Calculated properties

Within r2SCAN+rVV10 with HSE06 band edges, O on P's site in CdSnSbP [Cc] (in the growth that favours it most) (remark: further charges may be stable) is found to have a formation energy (charge +1, Fermi level at VBM) of 1.71 eV, a formation energy (charge 0, Fermi level at VBM) of 2.08 eV and a formation energy (charge -1, Fermi level at VBM) of 2.36 eV. Zn vacancy in Zn3InGaO6 [R3m] (site 3a at 0 0 0.12, in the growth that favours it most) was studied in r2SCAN with HSE06 band edges, where its formation energy (charge +4, Fermi level at VBM) equals 3.09 eV, its formation energy (charge +2, Fermi level at VBM) equals 3.03 eV and its formation energy (charge +1, Fermi level at VBM) equals 3.77 eV. Within r2SCAN with HSE06 band edges, V<sub>Mg</sub> in clinopyroxene CaMgGe<sub>2</sub>O<sub>6</sub> (in the growth that favours it most) (remark: further charges may be stable) is found to have a formation energy (charge +1, Fermi level at VBM) of 3.93 eV, a formation energy (charge 0, Fermi level at VBM) of 5.51 eV, a formation energy (charge -1, Fermi level at VBM) of 6.48 eV and a formation energy (charge -2, Fermi level at VBM) of 8.66 eV. Sn<sub>O</sub> in antiperovskite Ca<sub>3</sub>SnO [Pm-3m] (in the growth that favours it most) was studied in r2SCAN with HSE06 band edges, where its formation energy (charge +3, Fermi level at VBM) equals 5.96 eV, its formation energy (charge +2, Fermi level at VBM) equals 5.24 eV and its formation energy (charge +1, Fermi level at VBM) equals 5.12 eV.